Computed values

r²SCAN gives tetragonal Zr₃Cu₄Sn₄ [I4̄2m] an interband absorption onset energy of 0.53 eV, a solar absorptance α_s (opaque) of 49 %, a light transmittance τ_v of a 10 nm layer of 27 %, an energy width ΔE of the hyperbolic window of 0.00 eV and an interband ε_2 averaged over 800–2500 nm of 20.